Calculated properties

Calculations on amorphous Si64Al36 oxynitride with 52% N with r²SCAN+rVV10 (remark: a learned potential made the glass; this method failed its lab check; its conductivities tend to be low) yield an Allen–Feldman κ at 100 K of 0.497 W m⁻¹ K⁻¹, an Allen–Feldman κ at 150 K of 0.779 W m⁻¹ K⁻¹, an Allen–Feldman κ at 200 K of 0.991 W m⁻¹ K⁻¹, an Allen–Feldman κ at 250 K of 1.15 W m⁻¹ K⁻¹, an Allen–Feldman κ at 400 K of 1.43 W m⁻¹ K⁻¹ and an Allen–Feldman κ at 500 K of 1.52 W m⁻¹ K⁻¹.
With r²SCAN+rVV10, we obtain for Fm-3m Co2MnSi(110) on P-4m2 Si3Ge(112) [diamond structure (110)] (remark: this method failed a lab check: work of separation) a work of separation (WoS) of 3.47 J/m^2.
Calculations on the neutral point defect Vac_Bi in orthorhombic BiAsTe₃ in Fdd2 with r²SCAN+rVV10 yield a net moment change per monovacancy (ΔM_vac) of 0.00 Bohr magnetons.
With HISS, we obtain for tetragonal Pt₄Ag₃ in I4/mmm a theoretical band gap of 0.00 eV.
Calculations on Ti4C3O in Cmmm with r2SCAN yield a TCR at room temperature of 0.50 % per K, a resistivity ρ at T = 77 K of 0.75 μΩ-cm, a 8 nm wire resistivity at room temperature along the best of three axes of 22 μΩ-cm, a current-weighted MFP at room temperature of 7.9 nm, a Drude scattering time τ at room temperature of 13 fs and a Wiedemann–Franz estimate of κe at room temperature of 45 W m⁻¹ K⁻¹.
With r2SCAN, we obtain for cubic manganese diantimonide in Pa3̄ an enthalpy of formation of -0.08 eV/atom.
Calculations on Cr substituting for Mo (next to 9 Mo, 2 Ta and 3 Ti) in Ti3TaMo8 in Immm (1 in 24) with HISS yield a N(E) within ~0.4 eV of EF of 0.568 states/eV per atom.
With r²SCAN+rVV10, we obtain for amorphous Sb34P14Te52 (remark: a learned potential made the glass; its conductivities tend to be high) a Cahill minimum lattice thermal conductivity at room temperature of 0.25 W m⁻¹ K⁻¹, a high-temperature minimum thermal conductivity (Cahill model) of 0.25 W m⁻¹ K⁻¹, a longitudinal speed of sound of 2.27 km/s and a transverse acoustic velocity of 1.21 km/s.